DFT results

Mg1 O3 Zn2 (space group #156) by DFT-PBE => cell volume (Z = 1) 74.18 Å³
NaPtTl2F6 (space group I4/mmm) by SOGGA => cell volume 315.6 Å³, number of formula units Z 2
Cd1 Mg3 O4 (space group #6) by DFT-PBE => cell volume 108.2 Å³, number of formula units Z 1
Br1 Cl3 S1 (space group #7) by r²SCAN+rVV10 => cell volume (10 atoms) 265.7 Å³
popovite (Cu5O2(AsO4)2) by r²SCAN+U => cell volume (17 atoms) 196.5 Å³
Ge1 I3 (space group #148) by MACE-MPA-0+D3(BJ) (machine-learned potential) => cell volume (hexagonal axes) 988.6 Å³, number of atoms in the cell 24
C2 Si1 W1 (space group #186) by DFT-PBEsol => cell volume (Z = 2) 92.39 Å³, volume per atom 11.55 Å³
Ir3 O8 W1 (space group #148) by PET-OMAD-S (machine-learned potential) => cell volume (hexagonal axes, Z = 3) 350.3 Å³
Mo1 Te4 W1 (space group #6) by PBE+D3(BJ) => cell volume 291.1 Å³, number of formula units Z 2
Cu1 Lu1 O2 (space group #166) by MACE-MPA-0 (machine-learned potential) => cell volume (hexagonal axes, Z = 3) 176.1 Å³
In2GaB3N3P3 (space group P31m) by PET-MAD-S 1.6 (machine-learned potential) => cell volume (12 atoms) 157.7 Å³, volume per atom 13.15 Å³
O4 Ti1 W1 (space group #65) by DFT-PBEsol => cell volume (12 atoms) 129.2 Å³